First-principles data

Cu2Ni3Co [P-3m1, trigonal]; r2SCAN; nearest neighbours (Co–Ni): 2.43 Å; nearest neighbours (Cu–Cu): 2.48 Å